Formula	Symmetry	Theory	Remark	Result	experimental value
TlRa₂LaCu₂O₇	Pmm2	r²SCAN+U	-	calculated lowest direct bandgap 0.85 eV; calculated band-gap energy (incl. SOC) 0.78 eV	-
HgGa₄As₄S	R3m	DFT (r2SCAN)	-	calculated lowest direct bandgap 0.68 eV; calculated band-gap energy (incl. SOC) 0.59 eV	-
MgThN₂	P3m1	hybrid DFT (HSE06)	-	calculated lowest direct bandgap 3.30 eV	-
cadmium(II) telluride	Im3̄	hybrid DFT (HSE06)	-	calculated lowest direct bandgap 1.63 eV; calculated band-gap energy (incl. SOC) 1.43 eV	CdTe (F-43m): band gap 1.45 eV (bulk); CdTe (sphalerite, F-43m): band gap 1.5 eV (at Γ)
iron(III) selenite	P6₃/m	hybrid DFT (HSE06)	-	calculated lowest direct bandgap 3.69 eV	-
Rb₂PbBr₄	Pbam	hybrid DFT (HSE06)	-	calculated lowest direct bandgap 4.11 eV; calculated band-gap energy (incl. SOC) 3.15 eV; calculated lowest direct bandgap including spin-orbit interaction 3.49 eV	-
ZrRu2O6	Pbcn	DFT (r2SCAN)	-	calculated lowest direct bandgap 0.23 eV	-
Hg₃TeO₆	Ia3̄	hybrid DFT (HSE06)	-	calculated lowest direct bandgap 2.56 eV; calculated band-gap energy (incl. SOC) 2.54 eV; calculated lowest direct bandgap including spin-orbit interaction 2.54 eV	-
Na₃Nd₂AcTe₆	C2/m	hybrid DFT (HSE06)	4f levels left out	calculated lowest direct bandgap 2.36 eV; calculated band-gap energy (incl. SOC) 1.66 eV; calculated lowest direct bandgap including spin-orbit interaction 2.25 eV	-
Ba₂Ca₂OSe₂F₂	I4/mmm	hybrid DFT (HSE06)	-	calculated lowest direct bandgap 4.33 eV; calculated band-gap energy (incl. SOC) 4.12 eV	-
ScThI₆	P3̄1m	hybrid DFT (HSE06)	-	calculated lowest direct bandgap 1.50 eV; calculated band-gap energy (incl. SOC) 1.43 eV	-
Ag₂SeCl	P2₁/c	hybrid DFT (HSE06)	-	calculated lowest direct bandgap 1.54 eV; calculated band-gap energy (incl. SOC) 1.38 eV	-